Compound & Space group & Case & Theory & Remark & Result \\
\hline
tetragonal Sc$_2$AsSe & P4/mmm, #123 & neutral Se-site vacancy, calculated in a cell of 32 atoms & r2SCAN+SOC & - & density of states within about 0.4 eV of the Fermi energy 0.412 states/eV per atom \\
orthorhombic CuAlTeSe & I2$_1$2$_1$2$_1$, #24 & - & DFT (r2SCAN) & without LO-TO splitting & maximum zone-center phonon frequency (no LO-TO splitting) 340 cm-1 \\
nordgauite (MnAl$_2$(PO$_4$)$_2$F$_2$·5H$_2$O) & - & - & r2SCAN+U & - & calculated E$_{gap}$ 4.49 eV \\
La2ScS3 & P-3m1 & - & DFT (r2SCAN) & - & average Bader volume of La 22.4 Å3; average Bader volume of Sc 11.4 Å3; average Bader volume of S 26.7 Å3 \\